First-principles data

FeTe2 in C2/m; r²SCAN+rVV10; unit-cell volume (Z = 2) 147.1 Å³; volume per atom 24.52 Å³
AgAuPbO<sub>2</sub> in C2/c, #15; DFT (r2SCAN); conventional cell volume 358.3 Å³; number of atoms in the cell 20; volume per atom 17.91 Å³
CoFe<sub>2</sub>CrO<sub>6</sub> in C2/m, #12; PBE+U; unit cell volume (Z = 4) 424.0 Å³
As<sub>4</sub>Te<sub>2</sub>S<sub>3</sub> in P2<sub>1</sub>/m, #11; r²SCAN+D4; unit cell volume (18 atoms) 521.3 Å³; volume per atom 28.96 Å³